Crystal	Symmetry	Method	Result
monoclinic BaC2O4·H2O	C2/m, #12	r2SCAN	number of electrons in occupied 5p states per Ba atom 6.0; Ba 5p-band center vs. VBM (occupied states) -10.26 eV; number of electrons in occupied 1s states per H atom 0.4; H 1s-band center vs. VBM (occupied states) -7.33 eV; number of electrons in occupied 2p states per C atom 1.9; C 2p-band center vs. VBM (occupied states) -6.13 eV
BaIrCuGa	R3m	r2SCAN	number of electrons in occupied 5p states per Ba atom 6.0; Ba 5p-band center vs. EF (occupied states) -13.83 eV; number of electrons in occupied 5d states per Ir atom 8.4; Ir 5d-band center vs. EF (occupied states) -2.35 eV; number of electrons in occupied 3d states per Cu atom 9.7; Cu 3d-band center vs. EF (occupied states) -3.15 eV
rhombohedral Ba2CuAu6Si	R-3m, #166	r2SCAN	number of electrons in occupied 3p states per Si atom 3.3; Si 3p-band center vs. EF (occupied states) -4.27 eV
tetragonal UIr2Si2	P4/nmm, #129	r2SCAN	number of electrons in occupied 3p states per Si atom 2.7; Si 3p-band center vs. EF (occupied states) -4.27 eV
orthorhombic La3TcO7	Cmcm, #63	r2SCAN	number of electrons in occupied 5d states per La atom 1.1; La 5d-band center vs. VBM (occupied states) -3.52 eV; number of electrons in occupied 4f states per La atom 0.2; La 4f-band center vs. VBM (occupied states) -2.50 eV; number of electrons in occupied 4d states per Tc atom 4.5; Tc 4d-band center vs. VBM (occupied states) -4.24 eV
cubic Nb2WMn	Fm-3m, #225	r2SCAN	number of electrons in occupied 4d states per Nb atom 4.3; Nb 4d-band center vs. EF (occupied states) -2.34 eV; number of electrons in occupied 5d states per W atom 5.1; W 5d-band center vs. EF (occupied states) -2.23 eV; number of electrons in occupied 3d states per Mn atom 5.7; Mn 3d-band center vs. EF (occupied states) -2.23 eV
triclinic C12H11Cl2HgNOS	P-1, #2	r²SCAN+rVV10	number of electrons in occupied 3p states per Cl atom 5.5; Cl 3p-band center vs. VBM (occupied states) -2.27 eV
cubic Fr2NaMoI6	Fm-3m, #225	r²SCAN+U+rVV10	number of electrons in occupied 4d states per Mo atom 4.8; Mo 4d-band center vs. VBM (occupied states) -2.71 eV; number of electrons in occupied 5p states per I atom 5.5; I 5p-band center vs. VBM (occupied states) -1.38 eV
tetragonal LaPd4Pt2	I4/mmm, #139	r2SCAN	number of electrons in occupied 5d states per Pt atom 9.0; Pt 5d-band center vs. EF (occupied states) -3.02 eV
MgV2O2F6	C2	r²SCAN+U	number of electrons in occupied 3d states per V atom 2.9; V 3d-band center vs. VBM (occupied states) -3.45 eV; number of electrons in occupied 2p states per O atom 4.6; O 2p-band center vs. VBM (occupied states) -3.61 eV; number of electrons in occupied 2p states per F atom 5.7; F 2p-band center vs. VBM (occupied states) -4.40 eV
orthorhombic Zr2Cu2Al3	Cmcm, #63	r2SCAN	number of electrons in occupied 4d states per Zr atom 3.1; Zr 4d-band center vs. EF (occupied states) -1.78 eV; number of electrons in occupied 3d states per Cu atom 9.7; Cu 3d-band center vs. EF (occupied states) -3.50 eV; number of electrons in occupied 3p states per Al atom 2.5; Al 3p-band center vs. EF (occupied states) -2.65 eV
rhombohedral bismuth nickel manganese oxide	R3, #146	r²SCAN+U	number of electrons in occupied 3d states per Mn atom 4.8; Mn 3d-band center vs. VBM (occupied states) -4.19 eV; number of electrons in occupied 2p states per O atom 5.0; O 2p-band center vs. VBM (occupied states) -3.01 eV
triclinic C24H16N2	P-1, #2	r²SCAN+rVV10	number of electrons in occupied 2p states per C atom 2.8; C 2p-band center vs. VBM (occupied states) -4.96 eV; number of electrons in occupied 1s states per H atom 0.7; H 1s-band center vs. VBM (occupied states) -5.98 eV; number of electrons in occupied 2p states per N atom 3.5; N 2p-band center vs. VBM (occupied states) -3.76 eV
Ba8AuIn2	C2/m	r2SCAN	number of electrons in occupied 5p states per Ba atom 6.0; Ba 5p-band center vs. EF (occupied states) -14.50 eV; number of electrons in occupied 5d states per Au atom 9.8; Au 5d-band center vs. EF (occupied states) -4.33 eV; number of electrons in occupied 5s states per In atom 1.7; In 5s-band center vs. EF (occupied states) -4.88 eV
rhombohedral Li4HgAs2	R-3m, #166	r2SCAN	number of electrons in occupied 5d states per Hg atom 9.9; Hg 5d-band center vs. VBM (occupied states) -7.43 eV; number of electrons in occupied 4s states per As atom 1.7; As 4s-band center vs. VBM (occupied states) -10.25 eV; number of electrons in occupied 4p states per As atom 4.7; As 4p-band center vs. VBM (occupied states) -1.81 eV
orthorhombic C4H9NO3	P212121, #19	r²SCAN+rVV10	number of electrons in occupied 2p states per N atom 3.9; N 2p-band center vs. VBM (occupied states) -6.83 eV
rhombohedral BaCaIrGa	R3m, #160	r²SCAN+rVV10	number of electrons in occupied 5p states per Ba atom 6.0; Ba 5p-band center vs. EF (occupied states) -14.16 eV; number of electrons in occupied 5d states per Ir atom 8.4; Ir 5d-band center vs. EF (occupied states) -2.48 eV; number of electrons in occupied 4s states per Ga atom 1.5; Ga 4s-band center vs. EF (occupied states) -6.86 eV
triclinic Li4Ge3SiO10	P1, #1	r2SCAN	number of electrons in occupied 4s states per Ge atom 0.6; Ge 4s-band center vs. VBM (occupied states) -7.27 eV; number of electrons in occupied 4p states per Ge atom 1.0; Ge 4p-band center vs. VBM (occupied states) -3.88 eV; number of electrons in occupied 3p states per Si atom 0.9; Si 3p-band center vs. VBM (occupied states) -3.87 eV
tetragonal CaSbTe2F	P4/nmm, #129	r²SCAN+rVV10	number of electrons in occupied 5p states per Te atom 4.5; Te 5p-band center vs. EF (occupied states) -2.47 eV; number of electrons in occupied 2p states per F atom 5.8; F 2p-band center vs. EF (occupied states) -6.45 eV
tetragonal La2Zn4InSi3	P-4m2, #115	r2SCAN	number of electrons in occupied 5d states per La atom 2.4; La 5d-band center vs. EF (occupied states) -3.24 eV; number of electrons in occupied 4f states per La atom 0.2; La 4f-band center vs. EF (occupied states) -1.81 eV; number of electrons in occupied 3d states per Zn atom 9.9; Zn 3d-band center vs. EF (occupied states) -8.27 eV
trigonal ordered MgI0.5Br1.5	P-3m1, #164	r²SCAN+rVV10	number of electrons in occupied 5p states per I atom 5.6; I 5p-band center vs. VBM (occupied states) -0.90 eV; number of electrons in occupied 4p states per Br atom 5.7; Br 4p-band center vs. VBM (occupied states) -1.79 eV
Rb4GeO4	P21/c	r2SCAN	number of electrons in occupied 2p states per O atom 5.2; O 2p-band center vs. VBM (occupied states) -1.11 eV
Sr3Ag3In8	Immm	r2SCAN	number of electrons in occupied 4d states per Ag atom 9.8; Ag 4d-band center vs. EF (occupied states) -4.98 eV; number of electrons in occupied 5s states per In atom 1.2; In 5s-band center vs. EF (occupied states) -5.69 eV; number of electrons in occupied 5p states per In atom 2.4; In 5p-band center vs. EF (occupied states) -2.56 eV
tetragonal Ca2MgRh2	P4/mbm, #127	r2SCAN	number of electrons in occupied 4d states per Rh atom 8.9; Rh 4d-band center vs. EF (occupied states) -1.69 eV